ZrPt2Cu2 in C2/m
functional: r2SCAN
nearest neighbours (Cu–Cu): 2.55 Å
nearest neighbours (Pt–Cu): 2.66 Å
nearest neighbours (Zr–Pt): 2.75 Å